When dipotassium tetrabromozincate (K₂ZnBr₄) (space group P2₁, monoclinic) is calculated with r2SCAN+rVV10 and r2SCAN, the 11 component of the elastic stiffness tensor in Voigt notation is 23.4 GPa, the 12 component of the elastic stiffness tensor in Voigt notation is 8.2 GPa, the 13 component of the elastic stiffness tensor in Voigt notation is 11.5 GPa, the 22 component of the elastic stiffness tensor in Voigt notation is 23.7 GPa, the 23 component of the elastic stiffness tensor in Voigt notation is 8.8 GPa and the 33 component of the elastic stiffness tensor in Voigt notation is 25.5 GPa.
When C₆H₁₄Cl₄N₄ (space group Pnnm, orthorhombic) is calculated with r2SCAN+rVV10, the 44 component of the elastic stiffness tensor in Voigt notation is 13.3 GPa, the 55 component of the elastic stiffness tensor in Voigt notation is 2.6 GPa and the 66 component of the elastic stiffness tensor in Voigt notation is 15.5 GPa.
We ran r2SCAN+U on cavoite (CaV₃O₇) and found that its 11 component of the elastic stiffness tensor in Voigt notation is 46.0 GPa, its 12 component of the elastic stiffness tensor in Voigt notation is 48.2 GPa, its 13 component of the elastic stiffness tensor in Voigt notation is 17.2 GPa, its 22 component of the elastic stiffness tensor in Voigt notation is 235 GPa, its 23 component of the elastic stiffness tensor in Voigt notation is 41.0 GPa and its 33 component of the elastic stiffness tensor in Voigt notation is 187 GPa.
When YB12H12 (space group C2/c) is calculated with DFT-r2SCAN (remark: elastically unstable), the 44 component of the elastic stiffness tensor in Voigt notation is 0.7 GPa, the 55 component of the elastic stiffness tensor in Voigt notation is 1.7 GPa, the 66 component of the elastic stiffness tensor in Voigt notation is -3.5 GPa, the 15 component of the elastic stiffness tensor in Voigt notation is 0.2 GPa, the 25 component of the elastic stiffness tensor in Voigt notation is -0.5 GPa and the 35 component of the elastic stiffness tensor in Voigt notation is -0.2 GPa.
When GdTl₃ (space group Pm3̄m, cubic) is calculated with DFT-r2SCAN, the 11 component of the elastic stiffness tensor in Voigt notation is 72.2 GPa, the 12 component of the elastic stiffness tensor in Voigt notation is 44.0 GPa and the 44 component of the elastic stiffness tensor in Voigt notation is 23.4 GPa.
We ran DFT-r2SCAN on Cu2ZrSe2S (space group C2/m) and found that its 11 component of the elastic stiffness tensor in Voigt notation is 111 GPa, its 12 component of the elastic stiffness tensor in Voigt notation is 39.1 GPa, its 13 component of the elastic stiffness tensor in Voigt notation is 39.0 GPa, its 22 component of the elastic stiffness tensor in Voigt notation is 119 GPa, its 23 component of the elastic stiffness tensor in Voigt notation is 37.5 GPa and its 33 component of the elastic stiffness tensor in Voigt notation is 69.5 GPa.
We ran DFT-r2SCAN on Sr₂PdPtZn (space group Imm2, orthorhombic) and found that its 44 component of the elastic stiffness tensor in Voigt notation is 22.2 GPa, its 55 component of the elastic stiffness tensor in Voigt notation is 37.8 GPa and its 66 component of the elastic stiffness tensor in Voigt notation is 22.6 GPa.
We ran DFT-r2SCAN on Ba₃Ag₂In₄ (space group C2/m, monoclinic) and found that its 44 component of the elastic stiffness tensor in Voigt notation is 22.8 GPa, its 55 component of the elastic stiffness tensor in Voigt notation is 13.7 GPa, its 66 component of the elastic stiffness tensor in Voigt notation is 18.0 GPa, its 15 component of the elastic stiffness tensor in Voigt notation is -5.8 GPa, its 25 component of the elastic stiffness tensor in Voigt notation is -4.3 GPa and its 35 component of the elastic stiffness tensor in Voigt notation is -9.1 GPa.
When MnIn₅ (space group I4/mcm, tetragonal) is calculated with DFT-r2SCAN, the 11 component of the elastic stiffness tensor in Voigt notation is 61.8 GPa, the 12 component of the elastic stiffness tensor in Voigt notation is 32.6 GPa, the 13 component of the elastic stiffness tensor in Voigt notation is 37.9 GPa, the 33 component of the elastic stiffness tensor in Voigt notation is 84.8 GPa, the 44 component of the elastic stiffness tensor in Voigt notation is 15.3 GPa and the 66 component of the elastic stiffness tensor in Voigt notation is 15.9 GPa.
We ran DFT-r2SCAN on ordered Sn₀.₂₅Ge₀.₅Si₀.₂₅ (space group I4̄2d, tetragonal) and found that its 11 component of the elastic stiffness tensor in Voigt notation is 117 GPa, its 12 component of the elastic stiffness tensor in Voigt notation is 43.9 GPa, its 13 component of the elastic stiffness tensor in Voigt notation is 45.0 GPa, its 33 component of the elastic stiffness tensor in Voigt notation is 115 GPa, its 44 component of the elastic stiffness tensor in Voigt notation is 60.0 GPa and its 66 component of the elastic stiffness tensor in Voigt notation is 59.5 GPa.
We ran r2SCAN+rVV10 on Ti₂NbS₆ (space group C2/m, monoclinic) and found that its 44 component of the elastic stiffness tensor in Voigt notation is 40.2 GPa, its 55 component of the elastic stiffness tensor in Voigt notation is 42.1 GPa, its 66 component of the elastic stiffness tensor in Voigt notation is 28.4 GPa, its 15 component of the elastic stiffness tensor in Voigt notation is 18.1 GPa, its 25 component of the elastic stiffness tensor in Voigt notation is 10.4 GPa and its 35 component of the elastic stiffness tensor in Voigt notation is 37.7 GPa.
We ran DFT-r2SCAN on CaPd₄Sn₆ (space group I4̄2m, tetragonal) (remark: elastically unstable) and found that its 11 component of the elastic stiffness tensor in Voigt notation is 84.6 GPa, its 12 component of the elastic stiffness tensor in Voigt notation is 94.8 GPa, its 13 component of the elastic stiffness tensor in Voigt notation is 60.8 GPa, its 33 component of the elastic stiffness tensor in Voigt notation is 137 GPa, its 44 component of the elastic stiffness tensor in Voigt notation is 18.1 GPa and its 66 component of the elastic stiffness tensor in Voigt notation is 0.3 GPa.
When LuCOB (Ca₄LuO(BO₃)₃) (space group Cm, monoclinic) is calculated with DFT-r2SCAN, the 11 component of the elastic stiffness tensor in Voigt notation is 189 GPa, the 12 component of the elastic stiffness tensor in Voigt notation is 74.6 GPa, the 13 component of the elastic stiffness tensor in Voigt notation is 84.9 GPa, the 22 component of the elastic stiffness tensor in Voigt notation is 193 GPa, the 23 component of the elastic stiffness tensor in Voigt notation is 72.4 GPa and the 33 component of the elastic stiffness tensor in Voigt notation is 169 GPa.
We ran DFT-r2SCAN on La₂Ru₃ (space group Cmce, orthorhombic) and found that its 44 component of the elastic stiffness tensor in Voigt notation is 24.1 GPa, its 55 component of the elastic stiffness tensor in Voigt notation is 37.1 GPa and its 66 component of the elastic stiffness tensor in Voigt notation is 19.0 GPa.
We ran r2SCAN+rVV10 on Ca₆Se₅ (space group C2/m, monoclinic) and found that its 46 component of the elastic stiffness tensor in Voigt notation is 6.4 GPa.
When RhPtSn (space group P6₃/mmc, hexagonal) is calculated with DFT-r2SCAN, the 11 component of the elastic stiffness tensor in Voigt notation is 285 GPa, the 12 component of the elastic stiffness tensor in Voigt notation is 221 GPa, the 13 component of the elastic stiffness tensor in Voigt notation is 121 GPa, the 33 component of the elastic stiffness tensor in Voigt notation is 315 GPa and the 44 component of the elastic stiffness tensor in Voigt notation is 24.2 GPa.
When V2MnSi (space group Ama2) is calculated with DFT-r2SCAN, the 44 component of the elastic stiffness tensor in Voigt notation is 164 GPa, the 55 component of the elastic stiffness tensor in Voigt notation is 126 GPa and the 66 component of the elastic stiffness tensor in Voigt notation is 127 GPa.
We ran r2SCAN+rVV10 on ZrTa₂Se₆ (space group C2/m, monoclinic) and found that its 46 component of the elastic stiffness tensor in Voigt notation is 19.0 GPa.
When Sc3IrCu2Al3 (space group P-62m) is calculated with DFT-r2SCAN, the 11 component of the elastic stiffness tensor in Voigt notation is 148 GPa, the 12 component of the elastic stiffness tensor in Voigt notation is 91.3 GPa, the 13 component of the elastic stiffness tensor in Voigt notation is 91.8 GPa, the 33 component of the elastic stiffness tensor in Voigt notation is 174 GPa and the 44 component of the elastic stiffness tensor in Voigt notation is 65.6 GPa.
We ran DFT-r2SCAN on Li₂CeS₃ (space group C2/c, monoclinic) and found that its 44 component of the elastic stiffness tensor in Voigt notation is 26.2 GPa, its 55 component of the elastic stiffness tensor in Voigt notation is 20.1 GPa, its 66 component of the elastic stiffness tensor in Voigt notation is 24.1 GPa, its 15 component of the elastic stiffness tensor in Voigt notation is 3.6 GPa, its 25 component of the elastic stiffness tensor in Voigt notation is -0.3 GPa and its 35 component of the elastic stiffness tensor in Voigt notation is 0.7 GPa.
We ran r2SCAN+rVV10 on Ba₄RhSe (space group C2/m, monoclinic) and found that its 44 component of the elastic stiffness tensor in Voigt notation is 10.3 GPa, its 55 component of the elastic stiffness tensor in Voigt notation is 5.3 GPa, its 66 component of the elastic stiffness tensor in Voigt notation is 2.8 GPa, its 15 component of the elastic stiffness tensor in Voigt notation is -0.2 GPa, its 25 component of the elastic stiffness tensor in Voigt notation is 0.4 GPa and its 35 component of the elastic stiffness tensor in Voigt notation is -4.6 GPa.
We ran DFT-r2SCAN on Mg₃Pd₄Bi (space group R3̄m, rhombohedral) and found that its 11 component of the elastic stiffness tensor in Voigt notation is 161 GPa, its 12 component of the elastic stiffness tensor in Voigt notation is 73.7 GPa, its 13 component of the elastic stiffness tensor in Voigt notation is 77.0 GPa, its 33 component of the elastic stiffness tensor in Voigt notation is 146 GPa, its 44 component of the elastic stiffness tensor in Voigt notation is 29.5 GPa and its 14 component of the elastic stiffness tensor in Voigt notation is -19.2 GPa.
We ran DFT-r2SCAN on AgCd₂AlS₄ (space group I4̄2m, tetragonal) and found that its 11 component of the elastic stiffness tensor in Voigt notation is 81.4 GPa, its 12 component of the elastic stiffness tensor in Voigt notation is 56.9 GPa, its 13 component of the elastic stiffness tensor in Voigt notation is 57.0 GPa, its 33 component of the elastic stiffness tensor in Voigt notation is 74.9 GPa, its 44 component of the elastic stiffness tensor in Voigt notation is 26.5 GPa and its 66 component of the elastic stiffness tensor in Voigt notation is 27.9 GPa.
When Sr₂Au₂Ga (space group C2/c, monoclinic) is calculated with DFT-r2SCAN, the 44 component of the elastic stiffness tensor in Voigt notation is 18.7 GPa, the 55 component of the elastic stiffness tensor in Voigt notation is 20.9 GPa, the 66 component of the elastic stiffness tensor in Voigt notation is 15.9 GPa, the 15 component of the elastic stiffness tensor in Voigt notation is -5.0 GPa, the 25 component of the elastic stiffness tensor in Voigt notation is 0.2 GPa and the 35 component of the elastic stiffness tensor in Voigt notation is -2.4 GPa.
When VP₄O₁₂ (space group P2₁, monoclinic) is calculated with r2SCAN+U, the 11 component of the elastic stiffness tensor in Voigt notation is 91.2 GPa, the 12 component of the elastic stiffness tensor in Voigt notation is 24.3 GPa, the 13 component of the elastic stiffness tensor in Voigt notation is 22.4 GPa, the 22 component of the elastic stiffness tensor in Voigt notation is 91.1 GPa, the 23 component of the elastic stiffness tensor in Voigt notation is 1.9 GPa and the 33 component of the elastic stiffness tensor in Voigt notation is 35.7 GPa.
When Sr₆Mg₅In (space group Cmmm, orthorhombic) is calculated with DFT-r2SCAN, the 44 component of the elastic stiffness tensor in Voigt notation is 24.1 GPa, the 55 component of the elastic stiffness tensor in Voigt notation is 23.9 GPa and the 66 component of the elastic stiffness tensor in Voigt notation is 6.7 GPa.
When ScFe₂Pd₉ (space group P4/mmm, tetragonal) is calculated with DFT-r2SCAN, the 11 component of the elastic stiffness tensor in Voigt notation is 232 GPa, the 12 component of the elastic stiffness tensor in Voigt notation is 148 GPa, the 13 component of the elastic stiffness tensor in Voigt notation is 149 GPa, the 33 component of the elastic stiffness tensor in Voigt notation is 233 GPa, the 44 component of the elastic stiffness tensor in Voigt notation is 93.4 GPa and the 66 component of the elastic stiffness tensor in Voigt notation is 93.2 GPa.
We ran DFT-r2SCAN on BaNd₂Ti₃O₁₀ (space group Cmcm, orthorhombic) and found that its 11 component of the elastic stiffness tensor in Voigt notation is 288 GPa, its 12 component of the elastic stiffness tensor in Voigt notation is 108 GPa, its 13 component of the elastic stiffness tensor in Voigt notation is 94.9 GPa, its 22 component of the elastic stiffness tensor in Voigt notation is 160 GPa, its 23 component of the elastic stiffness tensor in Voigt notation is 95.5 GPa and its 33 component of the elastic stiffness tensor in Voigt notation is 306 GPa.
We ran DFT-r2SCAN on Ru₄AlGe₃ (space group P4/mmm, tetragonal) and found that its 11 component of the elastic stiffness tensor in Voigt notation is 434 GPa, its 12 component of the elastic stiffness tensor in Voigt notation is 130 GPa, its 13 component of the elastic stiffness tensor in Voigt notation is 130 GPa, its 33 component of the elastic stiffness tensor in Voigt notation is 429 GPa, its 44 component of the elastic stiffness tensor in Voigt notation is 25.8 GPa and its 66 component of the elastic stiffness tensor in Voigt notation is 64.2 GPa.
We ran DFT-r2SCAN on Cu2HgSnSe2S2 (space group C2) and found that its 46 component of the elastic stiffness tensor in Voigt notation is -1.3 GPa.
We ran DFT-r2SCAN on holmia (Ho₂O₃) (space group C2/m, monoclinic) and found that its 11 component of the elastic stiffness tensor in Voigt notation is 215 GPa, its 12 component of the elastic stiffness tensor in Voigt notation is 138 GPa, its 13 component of the elastic stiffness tensor in Voigt notation is 96.1 GPa, its 22 component of the elastic stiffness tensor in Voigt notation is 293 GPa, its 23 component of the elastic stiffness tensor in Voigt notation is 103 GPa and its 33 component of the elastic stiffness tensor in Voigt notation is 327 GPa.
We ran DFT-r2SCAN on NaGaOSe (space group Pmc2₁, orthorhombic) (remark: elastically unstable) and found that its 11 component of the elastic stiffness tensor in Voigt notation is 89.0 GPa, its 12 component of the elastic stiffness tensor in Voigt notation is 21.7 GPa, its 13 component of the elastic stiffness tensor in Voigt notation is 10.4 GPa, its 22 component of the elastic stiffness tensor in Voigt notation is 48.3 GPa, its 23 component of the elastic stiffness tensor in Voigt notation is 23.5 GPa and its 33 component of the elastic stiffness tensor in Voigt notation is 118 GPa.